Simulation summary

At the r2SCAN level, Cu3Tb3Sb4 in I-43d, #220 shows a unit-cell volume (Z = 4) of 874.8 Å³.
According to PET-OMAD-S (machine-learned potential), lithium iodide in P63/mmc, #194 has a unit-cell volume (4 atoms) of 102.0 Å³ and a volume per atom of 25.49 Å³.